Calculated properties

Crystal	Space group	Method	Cell volume (Z = 4) [Å³]
SrIrIn	Pnma	BLYP	308.0